Computed values

Zr2Ni2In (Cmmm) was studied in r2SCAN+rVV10, where its cell volume equals 174.3 Å³ and its number of atoms in the cell equals 10.
Within EDIP (force field), 2H-carborundum (No. 186) is found to have a cell volume (4 atoms) of 41.51 Å³.